| Crystal | Symmetry | Method | Result |
|---|---|---|---|
| Be₂TeSe | I4̄2d, #122 | r2SCAN | powder d_eff 3.93 pm/V; d_max for E(2ω) ∥ E(ω) 5.36 pm/V; Miller's rule coefficient Δ 0.026 pm/V |
| alpha-phosphorus(V) nitride | C2/c, #15 | r2SCAN | powder d_eff 0.00 pm/V; d_max for E(2ω) ∥ E(ω) 0.00 pm/V |
| Mg₄B₆O₁₂S | I4̄3m, #217 | r2SCAN | powder d_eff 0.79 pm/V; d_max for E(2ω) ∥ E(ω) 1.08 pm/V; refractive index n 1.686; Miller's rule coefficient Δ 0.127 pm/V |
| Er3CuSiS7 | P63 | r2SCAN | powder d_eff 3.09 pm/V; d_max for E(2ω) ∥ E(ω) 6.92 pm/V; Miller's rule coefficient Δ 0.015 pm/V |
| AgZn2GaTe4 | I-42m | r2SCAN | powder d_eff 81.4 pm/V; d_max for E(2ω) ∥ E(ω) 111 pm/V; Miller's rule coefficient Δ 0.173 pm/V |